Calculated properties

[r²SCAN] SrLa2Pd4As4 (space group Pmmm, #47): ρλ product along the least favorable axis = 68.7 ×10⁻¹⁶ Ω m²
[r²SCAN] Ca2FeSi2 (space group C2/m, #12): ρλ product along the least favorable axis = 144 ×10⁻¹⁶ Ω m²
[r²SCAN] FePd6Zn2 (space group P42/mnm, #136): ρλ product along the least favorable axis = 15.5 ×10⁻¹⁶ Ω m², transport spin polarization = 49 %
[r²SCAN] Cu2HfGe (space group Cmcm, #63): ρλ product along the least favorable axis = 25.6 ×10⁻¹⁶ Ω m²
[r²SCAN] hexagonal ReB2 (space group P63/mmc): ρλ product along the least favorable axis = 17.7 ×10⁻¹⁶ Ω m²
[r²SCAN] ScTi2Zn2 (space group C2/m, #12): ρλ product along the least favorable axis = 59.2 ×10⁻¹⁶ Ω m²
[r²SCAN+rVV10] Pt3RhSe8 (space group R-3m, #166): ρλ product along the least favorable axis = 75.9 ×10⁻¹⁶ Ω m²
[r²SCAN] Ta14NbMo (space group Cmmm): ρλ product along the least favorable axis = 9.27 ×10⁻¹⁶ Ω m²